At the DFT-PBEsol level, Ge3 Mo4 V1 (space group #140) shows a unit cell volume of 462.7 Å³ and a number of atoms in the cell of 32.

At the PET-OMat-S (machine-learned potential) level, Al1 Nb2 O8 Sc1 (space group #21) shows a unit cell volume (24 atoms) of 306.1 Å³.

At the rev-vdW-DF2 level, Ge1 Sb2 Se1 Te3 (space group #160) shows a unit cell volume (hexagonal axes, Z = 3) of 627.9 Å³.

At the r2SCAN+U+rVV10 level, Cs2Ni5Al2O6(AsO4)2 (space group P-1) shows a unit cell volume (Z = 1) of 327.0 Å³.

According to DFT (r2SCAN), Au6Ga2Sb (space group C2/m) has a unit cell volume of 348.8 Å³, a number of atoms in the cell of 18 and a volume per atom of 19.38 Å³.

According to DFT-PBEsol, Au1 Ba2 Cu1 (space group #194) has a unit cell volume (Z = 2) of 288.4 Å³.

At the DFT-PBE level, Nb2V2GaC3 (space group P63/mmc) shows a unit cell volume of 188.6 Å³ and a number of formula units Z of 2.

According to MS-B86bl, ilmenite-type zinc metatitanate has a unit cell volume (hexagonal axes) of 319.0 Å³, a number of atoms in the cell of 30 and a volume per atom of 10.63 Å³.

At the PET-OMAD-S (machine-learned potential) level, Au1 Pd1 Ti1 (space group #107) shows a unit cell volume (6 atoms) of 93.48 Å³.

According to r2SCAN+U, F6 Fe1 Ga1 Li1 (space group #102) has a unit cell volume (18 atoms) of 197.6 Å³.

At the r2SCAN+U level, La3 O12 Sr1 Ti4 (space group #1) shows a unit cell volume of 249.0 Å³, a number of formula units Z of 1 and a volume per atom of 12.45 Å³.

According to vdW-DF-cx, Hf2 Si3 Ti1 (space group #164) has a unit cell volume (Z = 1) of 107.0 Å³.

According to PET-OMAD-S (machine-learned potential), Al2 K1 Na1 Te4 (space group #97) has a unit cell volume of 473.4 Å³ and a number of atoms in the cell of 16.

According to DFT (r2SCAN), Ca1 O10 U3 (space group #2) has a unit cell volume (14 atoms) of 221.6 Å³.

At the DFT-PBEsol level, CsCl-type VRu shows a unit cell volume (2 atoms) of 26.18 Å³.

According to PET-OMat-S (machine-learned potential), Ag2 Cd1 Sn1 Te4 (space group #121) has a unit cell volume (Z = 2) of 558.9 Å³ and a volume per atom of 34.93 Å³.

According to GFN1-xTB (tight binding), SiSn (space group Fm-3m) has a unit cell volume of 157.1 Å³ and a number of formula units Z of 4.

At the DFT (r2SCAN) level, Hf1 Ti2 Zr6 (space group #191) shows a unit cell volume (9 atoms) of 192.9 Å³.

At the r2SCAN+D3 level, NaSc(SeO3)2 (space group Pnma) shows a unit cell volume (Z = 4) of 561.2 Å³.

At the DFT (r2SCAN) level, Co8Ga7Ge5 (space group P3m1) shows a unit cell volume of 267.0 Å³ and a number of formula units Z of 1.

At the MACE-MPA-0+D3(BJ) (machine-learned potential) level, Al2SnO5 (space group Pnma) shows a unit cell volume (32 atoms) of 379.0 Å³ and a volume per atom of 11.84 Å³.

According to r2SCAN+rVV10, barium cuprate (space group #63) has a unit cell volume of 259.6 Å³, a number of formula units Z of 4 and a volume per atom of 16.23 Å³.

According to DFT (r2SCAN), Al3 Cu1 Ti2 (space group #65) has a unit cell volume of 180.3 Å³ and a number of atoms in the cell of 12.

According to PBE0, Tl2Cd2(SO4)3 (space group P213) has a unit cell volume (Z = 4) of 1162 Å³.